Computed values

Crystal, Method, Hole self-trapping energy [eV], Depth of the in-gap state of the self-trapped hole [eV]
natisite-type Na2TiGeO5, r2SCAN meta-GGA, 0.51, 1.63